Crystal, Symmetry, System, Functional, Remark, Result
Ni4AgIn, F-43m, "Au substituting for Ni, 1 in 16", DFT-LDA, not the ground state; doubtful: it includes the strain energy of another functional's geometry, energy of substitution 0.39 eV
triclinic C₁₁H₂₀P₂O₃, P1, -, rVV10, doubtful: the result may have an error that comes from the set-up or the analysis, P-site bond distance averaged over the first neighbor shell 1.783 Å